r²SCAN+rVV10 shifted to the HSE06 gap gives monoclinic AsO₂ in P2₁/m, no. 11 a direct absorption edge (α = 1 μm⁻¹) of 5.12 eV, a calculated E_onset − E_g of 0.15 eV, a direct absorption edge (α = 10 μm⁻¹) of 5.16 eV, an optical absorption coefficient for vertical transitions at a wavelength of 589 nm of 0.00 per μm and an ideal solar cell efficiency η (thickness L = 0.5 μm, direct absorption) of 0.0 %.
r²SCAN shifted to the HSE06 gap gives hexagonal CaY₄Si₃O₁₃ in P6₃, no. 173 a direct absorption edge (α = 1 μm⁻¹) of 7.06 eV, a calculated E_onset − E_g of 0.61 eV, a direct absorption edge (α = 10 μm⁻¹) of 7.39 eV, an optical absorption coefficient for vertical transitions at a wavelength of 589 nm of 0.00 per μm and an ideal solar cell efficiency η (thickness L = 0.5 μm, direct absorption) of 0.0 %.
r²SCAN shifted to the HSE06 gap predicts that tetragonal SrLaScO₄ in I4mm, no. 107 has a direct absorption edge (α = 1 μm⁻¹) of 5.30 eV, a calculated E_onset − E_g of 0.45 eV, a direct absorption edge (α = 10 μm⁻¹) of 6.03 eV, an optical absorption coefficient for vertical transitions at a wavelength of 589 nm of 0.00 per μm and an ideal solar cell efficiency η (thickness L = 0.5 μm, direct absorption) of 0.0 %.
r²SCAN shifted to the HSE06 gap with spin–orbit coupling gives Bi2(SO4)3 in P21/c a direct absorption edge (α = 1 μm⁻¹) of 4.63 eV, a calculated E_onset − E_g of 0.09 eV, a direct absorption edge (α = 10 μm⁻¹) of 4.71 eV, an optical absorption coefficient for vertical transitions at a wavelength of 589 nm of 0.00 per μm and an ideal solar cell efficiency η (thickness L = 0.5 μm, direct absorption) of 0.0 %.
r²SCAN+rVV10 shifted to the HSE06 gap predicts that BaInCl3 in P21/m has a direct absorption edge (α = 1 μm⁻¹) of 4.11 eV, a calculated E_onset − E_g of 0.06 eV, a direct absorption edge (α = 10 μm⁻¹) of 4.47 eV, an optical absorption coefficient for vertical transitions at a wavelength of 589 nm of 0.00 per μm and an ideal solar cell efficiency η (thickness L = 0.5 μm, direct absorption) of 0.0 %.
r²SCAN shifted to the HSE06 gap gives KY2NbO6 in C2/m a direct absorption edge (α = 1 μm⁻¹) of 5.60 eV, a calculated E_onset − E_g of 0.25 eV, a direct absorption edge (α = 10 μm⁻¹) of 5.83 eV, an optical absorption coefficient for vertical transitions at a wavelength of 589 nm of 0.00 per μm and an ideal solar cell efficiency η (thickness L = 0.5 μm, direct absorption) of 0.0 %.
r²SCAN+rVV10 shifted to the HSE06 gap predicts that orthorhombic TlCdBr₃ in Pnma, no. 62 has a direct absorption edge (α = 1 μm⁻¹) of 4.19 eV, a calculated E_onset − E_g of 0.60 eV, a direct absorption edge (α = 10 μm⁻¹) of 4.34 eV, an optical absorption coefficient for vertical transitions at a wavelength of 589 nm of 0.00 per μm and an ideal solar cell efficiency η (thickness L = 0.5 μm, direct absorption) of 0.2 %.
r²SCAN shifted to the HSE06 gap gives LaHfO2N in I212121 a direct absorption edge (α = 1 μm⁻¹) of 3.94 eV, a calculated E_onset − E_g of 0.39 eV, a direct absorption edge (α = 10 μm⁻¹) of 4.66 eV, an optical absorption coefficient for vertical transitions at a wavelength of 589 nm of 0.00 per μm and an ideal solar cell efficiency η (thickness L = 0.5 μm, direct absorption) of 0.1 %.
r²SCAN shifted to the HSE06 gap predicts that monoclinic Na₂TiO₂S in C2/c, no. 15 has a direct absorption edge (α = 1 μm⁻¹) of 4.16 eV, a calculated E_onset − E_g of 0.27 eV, a direct absorption edge (α = 10 μm⁻¹) of 4.33 eV, an optical absorption coefficient for vertical transitions at a wavelength of 589 nm of 0.00 per μm and an ideal solar cell efficiency η (thickness L = 0.5 μm, direct absorption) of 0.0 %.
r²SCAN shifted to the HSE06 gap predicts that PrAlO3 in R-3c (remark: 4f levels left out) has a direct absorption edge (α = 1 μm⁻¹) of 5.74 eV, a calculated E_onset − E_g of 0.29 eV, a direct absorption edge (α = 10 μm⁻¹) of 6.68 eV, an optical absorption coefficient for vertical transitions at a wavelength of 589 nm of 0.00 per μm and an ideal solar cell efficiency η (thickness L = 0.5 μm, direct absorption) of 0.0 %.
r²SCAN+rVV10 shifted to the HSE06 gap gives triclinic UTa₂OS₆Cl₆ in P1̄, no. 2 a direct absorption edge (α = 1 μm⁻¹) of 2.99 eV, a calculated E_onset − E_g of 0.13 eV, a direct absorption edge (α = 10 μm⁻¹) of 4.82 eV, an optical absorption coefficient for vertical transitions at a wavelength of 589 nm of 0.00 per μm and an ideal solar cell efficiency η (thickness L = 0.5 μm, direct absorption) of 2.8 %.
r²SCAN shifted to the HSE06 gap gives trigonal Al₂WO₆ in P3̄1m, no. 162 a direct absorption edge (α = 1 μm⁻¹) of 4.27 eV, a calculated E_onset − E_g of 0.47 eV, a direct absorption edge (α = 10 μm⁻¹) of 4.41 eV, an optical absorption coefficient for vertical transitions at a wavelength of 589 nm of 0.00 per μm and an ideal solar cell efficiency η (thickness L = 0.5 μm, direct absorption) of 0.0 %.
r²SCAN+rVV10 shifted to the HSE06 gap predicts that CuGa2Cl8 in P21/c has a direct absorption edge (α = 1 μm⁻¹) of 3.07 eV, a calculated E_onset − E_g of 0.10 eV, an optical absorption coefficient for vertical transitions at a wavelength of 589 nm of 0.00 per μm and an ideal solar cell efficiency η (thickness L = 0.5 μm, direct absorption) of 2.5 %.
r²SCAN+rVV10 shifted to the HSE06 gap predicts that trigonal C₈HF₇N₂ in P3₂, no. 145 has a direct absorption edge (α = 1 μm⁻¹) of 4.23 eV, a calculated E_onset − E_g of 0.00 eV, a direct absorption edge (α = 10 μm⁻¹) of 4.23 eV, an optical absorption coefficient for vertical transitions at a wavelength of 589 nm of 0.00 per μm and an ideal solar cell efficiency η (thickness L = 0.5 μm, direct absorption) of 0.0 %.
r²SCAN+rVV10 shifted to the HSE06 gap gives C8H8B2F4 in P21/c a direct absorption edge (α = 1 μm⁻¹) of 3.90 eV, a calculated E_onset − E_g of 0.01 eV, a direct absorption edge (α = 10 μm⁻¹) of 4.02 eV, an optical absorption coefficient for vertical transitions at a wavelength of 589 nm of 0.00 per μm and an ideal solar cell efficiency η (thickness L = 0.5 μm, direct absorption) of 0.1 %.
r²SCAN shifted to the HSE06 gap predicts that Lu3TaO7 in Cmcm has a direct absorption edge (α = 1 μm⁻¹) of 5.20 eV, a calculated E_onset − E_g of 0.23 eV, a direct absorption edge (α = 10 μm⁻¹) of 5.79 eV, an optical absorption coefficient for vertical transitions at a wavelength of 589 nm of 0.00 per μm and an ideal solar cell efficiency η (thickness L = 0.5 μm, direct absorption) of 0.0 %.